First-principles data

PET-MAD-S 1.6 (machine-learned potential) gives rhombohedral Ga2YB2N5 (R3m) an average volume per atom of 10.3 A^3/atom.

r²SCAN+rVV10 with HSE06 band edges predicts that a Br_{Se} center in β-GeSe2 (4e Wyckoff site, (x, y, z) = (0.23, 0.12, 0.9)) has a zero-phonon line (ZPL) for hole capture at q = 0 of 1.29 eV, a dFC (hole capture, initial charge state 0) of 0.80 eV, a ⟨ħω⟩ (h⁺ capture, initial q = 0) of 12 meV, a lower-bound Huang-Rhys factor for capture of a hole by the defect with charge 0 of 65.5, a classical barrier for nonradiative hole capture in charge state 0 of 0.07 eV and an emission peak energy for radiative hole capture in charge state 0 of 0.49 eV.

DFT-r2SCAN predicts that Pb3ZnS4 (P4/mmm) has a lowest optical-branch frequency at the BZ center (negative for an imaginary mode) of -150.6 cm^-1.

DFT-r2SCAN gives BeInPO4 (Pna21) an occupation n_2p per O atom of 5.0 and an occupied O 2p band center relative to the valence band maximum of -5.14 eV.

r²SCAN+rVV10 and r²SCAN gives monoclinic Ge3F8 (P2_1/c) a strongest IR peak position of 279 cm^-1, an integrated intensity of the strongest infrared absorption band of 462 km/mol, a total IR intensity of 4075 km/mol and a highest polar LO phonon frequency of 680 cm^-1.

r²SCAN+U predicts that tetragonal MgNbMoO6 (P4_2nm) has an occupation n_4d per Nb atom of 2.5, an occupied Nb 4d band center relative to the valence band maximum of -4.84 eV, an occupation n_4d per Mo atom of 3.4, an occupied Mo 4d band center relative to the valence band maximum of -4.49 eV, an occupation n_2p per O atom of 4.9 and an occupied O 2p band center relative to the valence band maximum of -3.48 eV.

DFT-r2SCAN predicts that cubic Ta2N3 (Ia-3) has a shear elastic modulus of 81 GPa and a modulus of elasticity in tension of 221 GPa.

SevenNet-l3i5+D3(BJ) (machine-learned potential) predicts that Ba3Mg2Cu2As4 (P-3m1) (on the lattice of Ba3Mg2Cu2Sb4) has a second-order elastic constant C44 of 16.04 GPa and a polycrystalline Poisson's ratio ν (Hill average) of 0.160.